{"compound": "Ga3Yb", "space_group": "Pm-3m", "method": "r2SCAN", "unit cell volume [Å³]": 73.52, "number of formula units Z": 1}
{"compound": "InGaP2", "space_group": "Ima2", "method": "PBEsol", "unit cell volume [Å³]": 725.9, "number of formula units Z": 8, "volume per atom [Å³]": 22.69}
{"compound": "C40 titanium disilicide", "space_group": "P6222", "method": "PET-OMat-S (machine-learned potential)", "unit cell volume [Å³]": 127.4, "number of formula units Z": 3}
{"compound": "WMo3S8", "space_group": "Imm2", "method": "PBE+D3(BJ)", "unit cell volume (24 atoms) [Å³]": 415.3, "volume per atom [Å³]": 17.30}
{"compound": "ThCl4", "space_group": "I41/amd", "method": "r2SCAN+SOC", "unit cell volume [Å³]": 554.5, "number of atoms in the cell": 20, "volume per atom [Å³]": 27.72}
{"compound": "wurtzite indium monophosphide", "space_group": "P63mc", "method": "PBEsol", "unit cell volume [Å³]": 101.5, "number of formula units Z": 2}
{"compound": "Ni4MnCo2Ru", "space_group": "P-4m2", "method": "PET-OMat-S (machine-learned potential)", "unit cell volume [Å³]": 92.04, "number of formula units Z": 1}
{"compound": "SnCr2Te5", "space_group": "P3", "method": "r2SCAN+rVV10", "unit cell volume (Z = 9) [Å³]": 2043}
{"compound": "beryllium telluride (BeTe)", "space_group": "F-43m", "method": "r2SCAN", "unit cell volume (8 atoms) [Å³]": 181.6}
{"compound": "CuSr2AsO", "space_group": "P21/m", "method": "MACE-MPA-0 (machine-learned potential)", "unit cell volume (Z = 2) [Å³]": 215.8, "volume per atom [Å³]": 21.58}
{"compound": "BeMgF4", "space_group": "Cmcm", "method": "r2SCAN+rVV10", "unit cell volume [Å³]": 248.2, "number of atoms in the cell": 24}
{"compound": "ordered Mg0.75Zn0.25Se", "space_group": "Cm", "method": "HSE06", "unit cell volume (16 atoms) [Å³]": 409.2, "volume per atom [Å³]": 25.57}
{"compound": "ordered Sn0.25Ge0.75Te", "space_group": "R-3m", "method": "PBEsol", "unit cell volume (hexagonal axes) [Å³]": 649.0, "number of atoms in the cell": 24}
{"compound": "Au2LiSi", "space_group": "Fm-3m", "method": "r2SCAN-L", "unit cell volume [Å³]": 249.1, "number of formula units Z": 4}
{"compound": "ScOI", "space_group": "C2/m", "method": "LDA", "unit cell volume [Å³]": 509.6, "number of formula units Z": 8}
{"compound": "Tl2BeSiTe4", "space_group": "Fmm2", "method": "r2SCAN", "unit cell volume [Å³]": 2887, "number of atoms in the cell": 96}
{"compound": "Pt4RuCr", "space_group": "Amm2", "method": "r2SCAN", "remark": "doubtful", "unit cell volume (12 atoms) [Å³]": 178.9}
{"compound": "CoRuMoSi3", "space_group": "Pmm2", "method": "BEEF-vdW", "unit cell volume (6 atoms) [Å³]": 88.86}
{"compound": "TiZr2KN4", "space_group": "R-3m", "method": "r2SCAN", "unit cell volume (hexagonal axes) [Å³]": 310.3, "number of atoms in the cell": 24}
{"compound": "Ga3Al3Cd2Fe", "space_group": "P-62m", "method": "r2SCAN", "remark": "doubtful", "unit cell volume (9 atoms) [Å³]": 157.1, "volume per atom [Å³]": 17.45}
{"compound": "PtPd6Mg3", "space_group": "P21/m", "method": "r2SCAN", "unit cell volume (20 atoms) [Å³]": 308.4, "volume per atom [Å³]": 15.42}
{"compound": "Nb5B6", "space_group": "Cmmm", "method": "PBEsol", "unit cell volume (Z = 2) [Å³]": 233.6}
{"compound": "face-centered cubic metallic silver", "method": "PBE+D3(BJ)", "unit cell volume (4 atoms) [Å³]": 67.44, "volume per atom [Å³]": 16.86}
{"compound": "ScYSrO4", "space_group": "Pnma", "method": "r2SCAN", "unit cell volume [Å³]": 376.6, "number of formula units Z": 4}